Simulation summary

Compound & Symmetry & Case & Theory & Surface ionization energy [eV] \\
\hline
MgFeCrO₄ (magnesium iron chromium oxide) & Imma, No. 74 & (001) slab, top layer a half-occupied layer of Mg, then 2 O, from the bulk band edges & HSE06 hybrid DFT & 5.82 \\
In₂V₂O₇ (indium vanadium oxide) & Cm, No. 8 & (010) slab, top layer In, then 2 O, from the bulk band edges & r²SCAN+U & 5.29 \\
CdZnS₂ (cadmium zinc sulfide) & I4̄2d, No. 122 & (102) slab, top layer S, then Cd₂Zn₂S₂, from the bulk band edges & HSE06 hybrid DFT & 6.71 \\
(001)-oriented LaSeCl surface & Pnma, No. 62 & top layer Se, then La, from the bulk band edges & HSE06 hybrid DFT & 5.66 \\